Calculated properties

Formula & Symmetry & Functional & Result \\
\hline
Pt6PbSi2 & P-62m & PET-OMAD-S (machine-learned potential) & conventional cell volume (Z = 1) 143.0 Å³ \\
Ni2Mo3O8 & P63mc, no. 186 & DFT-PBEsol & volume of the unit cell 274.8 Å³; number of formula units Z 2 \\
Cs2LiVO4 & Cmc21 & DFT-r2SCAN & volume of the unit cell 605.4 Å³; number of atoms in the cell 32; volume per atom 18.92 Å³ \\
L12 Pd3Cu & - & DFT-PBE & unit-cell volume 58.20 Å³; number of formula units Z 1 \\
orthorhombic LaTaO4 & - & DFT-PBE & volume of the unit cell (Z = 4) 333.5 Å³ \\
Ga2AlIn2Sb5 & R3m, no. 160 & HISS & volume of the unit cell (hexagonal axes) 925.0 Å³; number of atoms in the cell 30 \\
Sc4Sn3 & I-43d, no. 220 & r2SCAN+rVV10 & unit cell volume (Z = 4) 662.2 Å³ \\
3R-ZrCl2 & - & rVV10 & cell volume V (hexagonal axes) 196.7 Å³; number of atoms in the cell 9 \\
CsAcCdTe3 & Cmcm, no. 63 & r2SCAN+rVV10 & volume of the conventional unit cell 988.8 Å³; number of atoms in the cell 24; volume per atom 41.20 Å³ \\
Na4In2H & Pmmn, no. 59 & r2SCAN+rVV10 & cell volume (14 atoms) 344.4 Å³ \\
NaNbS2 & P63/mmc, no. 194 & r2SCAN+rVV10 & conventional cell volume 141.4 Å³; number of atoms in the cell 8; volume per atom 17.67 Å³ \\
Nb2GaC MAX phase & P63/mmc & vdW-DF2 & cell volume V (8 atoms) 123.9 Å³ \\
La4Pt4MgCd & C2/m, no. 12 & SG4 & unit cell volume (20 atoms) 461.4 Å³ \\
Al2Te3 & Imm2, no. 44 & MACE-MPA-0 (machine-learned potential) & unit cell volume 333.2 Å³; number of formula units Z 2 \\
Hg6SeTe5 & P3m1 & r2SCAN0 & cell volume V 403.6 Å³; number of formula units Z 1; volume per atom 33.64 Å³ \\
Ge2CdS2Te & P-3m1, no. 164 & DFT-r2SCAN & conventional cell volume (Z = 1) 133.3 Å³ \\
Ir2GeSi & P21/m & DFT-PBEsol & unit cell volume (8 atoms) 118.2 Å³ \\
BaAu2SnSb & I-4m2, no. 119 & DFT-PBEsol & cell volume V (Z = 2) 260.3 Å³; volume per atom 26.03 Å³ \\
VW3Ir4 & Imm2, no. 44 & DFT-r2SCAN & unit-cell volume (16 atoms) 236.0 Å³ \\
La4AuAl12 & Im-3m & DFT-r2SCAN & unit-cell volume 719.8 Å³; number of formula units Z 2 \\
ordered Mg0.875Cd0.125O & R-3m, no. 166 & PET-OMat-S+D3(BJ) (machine-learned potential) & volume of the conventional unit cell (hexagonal axes) 471.6 Å³; number of atoms in the cell 48 \\
HfSbTe & Immm, no. 71 & DFT-r2SCAN & unit cell volume (12 atoms) 305.2 Å³ \\
C18H14Cl2CoN2 & P2/c, no. 13 & r2SCAN+rVV10 & volume of the unit cell 752.6 Å³; number of atoms in the cell 74 \\
VMoSi4 & C2/m, no. 12 & DFT-r2SCAN & unit cell volume (Z = 2) 155.6 Å³; volume per atom 12.97 Å³ \\
EuNb2O6 & Pnma, no. 62 & DFT-r2SCAN & cell volume V (36 atoms) 464.4 Å³ \\
ZrNb3Se8 & R-3m, no. 166 & r2SCAN+rVV10 & volume of the unit cell (hexagonal axes, Z = 3) 847.2 Å³; volume per atom 23.53 Å³ \\
Mg5Zn3 & Cmmm & optPBE-vdW & volume of the conventional unit cell 309.5 Å³; number of atoms in the cell 16 \\
CaRhMnSi2 & I-4m2, no. 119 & DFT-r2SCAN & unit-cell volume (Z = 2) 166.2 Å³; volume per atom 16.62 Å³ \\
Ca4CoSe5 & R-3m, no. 166 & MACE-MPA-0 (machine-learned potential) & unit cell volume (hexagonal axes, Z = 3) 728.8 Å³ \\
RbMnCoAs2 & I-4m2 & DFT-r2SCAN & unit cell volume (Z = 2) 227.1 Å³; volume per atom 22.71 Å³ \\
ZrFeP & P-62m, no. 189 & DFT-PBE & volume of the unit cell (Z = 3) 128.5 Å³; volume per atom 14.27 Å³ \\
Y4RhSn4 & C2/m & DFT-r2SCAN & volume of the unit cell 921.2 Å³; number of atoms in the cell 36 \\